Computed values

Q: What does r2SCAN+rVV10 with HSE06 band edges give for monolayer WS2 on a Re(10-10) electrode (remark: this method failed a lab check: a barrier's change between two contacts, against spectra)?
A: The Schottky barrier Φ_n is 0.73 eV and the Schottky barrier Φ_p is 1.337 eV.